Simulation summary

| Formula | Symmetry | Functional | ρ_calc [g/cc] | Average nearest-neighbor distance [Å] | Lattice constant a [Å] | c-axis length [Å] | Mean Fe-site bond distance (CN = 4) [Å] |
|---|---|---|---|---|---|---|---|
| FePdN2 | I-42d, tetragonal | r2SCAN meta-GGA | 7.175 | 1.861 | 4.621 | 8.249 | 1.778 |